Simulation summary

tetragonal Heusler Rh<sub>2</sub>FeSn
functional: r2SCAN
V<sub>zz</sub> at the Rh nucleus: 1.70 ×10²¹ V/m²
EFG asymmetry (Rh): 0.00
V<sub>zz</sub> at the Fe nucleus: -1.28 ×10²¹ V/m²
EFG asymmetry (Fe): 0.00
V<sub>zz</sub> at the Sn nucleus: -2.82 ×10²¹ V/m²
EFG asymmetry (Sn): 0.00

AsSeS (space group C2/m)
functional: HSE06
calculated E<sub>g</sub>^dir: 1.04 eV
bandgap calculated with spin–orbit coupling (SOC): 0.71 eV

ordered MnTe<sub>1.5</sub>Se<sub>0.5</sub> (space group Pm)
functional: r²SCAN+rVV10
magnetic polarization J: 0.49 T
DOS spin polarization at E<sub>F</sub>: 65 %

Sr2Pd4ZnGe3 (space group P-4m2)
functional: HSE03
calculated energy band gap: 0.0 eV

ordered MoSe<sub>1.5</sub>Te<sub>0.5</sub> (space group P-6m2), Te-site Cl (ClTe), 1 in 6
functional: LDA
remark: doubtful
net μ<sub>spin</sub> per cell: 0.004 μ_B
max. atomic spin moment m<sub>s</sub>: 0.001 μ_B

BaAuScSe3 (space group Cmcm)
functional: r²SCAN+rVV10
remark: has imaginary modes; without LO-TO splitting
highest-frequency Γ mode without LO–TO splitting: 229 cm⁻¹

La<sub>8</sub>As<sub>3</sub>Te<sub>4</sub>Se (space group R-3m)
functional: r²SCAN+rVV10
La 5d contribution to N(E<sub>F</sub>) in states per eV per La atom: 0.62
La 4f contribution to N(E<sub>F</sub>) in states per eV per La atom: 0.10
As 4s contribution to N(E<sub>F</sub>) in states per eV per As atom: 0.002
As 4p contribution to N(E<sub>F</sub>) in states per eV per As atom: 0.055
Te 5s contribution to N(E<sub>F</sub>) in states per eV per Te atom: 0.002
Te 5p contribution to N(E<sub>F</sub>) in states per eV per Te atom: 0.066

manganese tin germanide Mn<sub>3</sub>SnGe<sub>2</sub> (space group P6/mmm)
functional: HSE06
D(E) averaged from about 0.2 eV below to about 0.2 eV above E<sub>F</sub>: 0.413 states/eV per atom
spin polarization around the Fermi energy: -17.91 %
max. atomic spin moment m<sub>s</sub>: 3.181 μ_B

amorphous Ge<sub>43</sub>Si<sub>21</sub>S<sub>36</sub>
functional: r²SCAN with HSE06's shift
remark: a learned potential made the glass
refractive index (1550 nm): 3.403

In8Ga5Sn (space group I-4)
functional: r2SCAN
V<sub>zz</sub> at the Sn nucleus: 2.55 ×10²¹ V/m²
EFG asymmetry (Sn): 0.00

Ag2AlBO4 (space group I-4)
functional: r2SCAN
maximum polar-mode LO frequency ω<sub>LO</sub>: 997 cm⁻¹

intermetallic GdNi<sub>4</sub>In (space group F-43m)
functional: r2SCAN
lowest optical phonon frequency at Γ (imaginary shown as negative): 113.4 cm⁻¹

monoclinic HfO2 (space group P21/c), S on O's site next to Si on Hf's site
functional: HSE06
remark: some electrons of S_O–Si_Hf(-2) may be the host's own; a level of S_O–Si_Hf may be missing
total magnetization for charge state q = -2: 0 μ_B

intermetallic Ti<sub>3</sub>Bi (space group Pm-3n)
functional: WC
formation enthalpy: -0.2 eV per atom

intermetallic Co<sub>3</sub>PtGa<sub>4</sub> (space group P4/mmm)
functional: r2SCAN
net spin moment: 0.0 Bohr magnetons per atom

ZrGeTe4 (space group Cmc21), Sb on Te's site, site 4a at 0 0.48 0.47, in the growth that favours it most
functional: r²SCAN+rVV10 with HSE06 band edges
formation energy (charge 0, Fermi level at VBM): 0.91 eV
formation energy (charge -1, Fermi level at VBM): 0.98 eV

calcium nickel silicide Ca<sub>3</sub>Ni<sub>4</sub>Si<sub>4</sub> (space group I-43m)
functional: r2SCAN
ε″ (interband, 0.5 eV): 45
ε″ (interband, 0.75 eV): 19
ε″ (interband, 1 eV): 14
ε″ (interband, 1.25 eV): 15
ε″ (interband, 1.5 eV): 20
ε″ (interband, 2 eV): 20

Nb3C2As (space group P63/mmc)
functional: r2SCAN
cell volume per atom: 13 A^3/atom

intermetallic La<sub>2</sub>Pt<sub>4</sub>NiGa<sub>3</sub> (space group C222)
functional: HSE06
D(E) averaged from about 0.4 eV below to about 0.4 eV above E<sub>F</sub>: 0.414 states/eV per atom

Sn5Te6 (space group C2/m)
functional: r²SCAN+rVV10
barycentre of the filled part of the Te 5p band referenced to the Fermi energy: -2.71 eV

Ca<sub>3</sub>Co(CN)<sub>3</sub> (space group P6<sub>3</sub>/m), at 300 K
functional: r2SCAN
third-order force as a percentage of the second-order force for classical thermal displacements: 17

SrPb2MnBr8 (space group P2/m)
functional: HSE06
calculated energy band gap: 3.9 eV

C<sub>12</sub>H<sub>12</sub>O<sub>4</sub> (space group P2<sub>1</sub>)
functional: r²SCAN+rVV10
b-axis hole effective mass: 2.2 m_e
hole effective mass along the a axis: 2.4 m_e

ordered ZnTe<sub>0.2</sub>Se<sub>0.8</sub> (space group I-4m2)
functional: G0W0 with spin-orbit coupling
calculated energy band gap: 2.2 eV